According to DFT-r2SCAN, Na$_6$Mg$_2$Bi$_3$Sb$_4$ (P4/nmm, #129) has an energy of formation of -0.4 eV/atom.

According to HSE06+D3, Mg2AsBr (I-42d) has an energy of formation of -0.9 eV/atom.

At the DFT-r2SCAN level, Li2Pt3 (R-3m) shows an energy of formation of -0.5 eV/atom.

In the lab, LiH4BO4 (Pbca) shows a formation enthalpy of -1627.5 kJ/mol. According to vdW-DF-cx, lithium metaborate dihydrate (C2, #5) has an energy of formation of -1.6 eV/atom.

At the DFT-PBE level, LiCa$_3$Ag$_2$As$_3$ (Amm2, #38) shows an energy of formation of -0.9 eV/atom.

According to r2SCAN+U, Sr2NiMnO6 (Fm-3m) has an energy of formation of -2.1 eV/atom.

At the DFT-PBE level, a two-dimensional (2D) nanosheet of ordered ScSbSeS$_{0.5}$Te$_{1.5}$ (remark: doubtful: it includes the strain energy of another functional's geometry) shows an energy of formation of -0.8 eV/atom.

At the DFT-PBEsol level, Zr2NbCN2 (P3m1) shows an energy of formation of -1.4 eV/atom.

At the DFT-r2SCAN level, LiN (Pmmm) shows an energy of formation of -0.4 eV/atom.

At the r2SCAN+rVV10 level, Ra$_3$SnSe$_3$S (Cmc2$_1$, #36) shows an energy of formation of -1.8 eV/atom.

According to DFT-r2SCAN, Heusler LiRh$_2$Si has an energy of formation of -0.9 eV/atom.

At the HSE06+D3 level, Ga(NH$_2$)Te (Cmc2$_1$, #36) shows an energy of formation of -0.4 eV/atom.